DFT results

NbRuRhAu in Pmmm; r²SCAN; cell volume V (4 atoms) 60.96 Å³
I5Te8Y7 in Imm2, #44; r2SCAN+rVV10; cell volume (40 atoms) 1721 Å³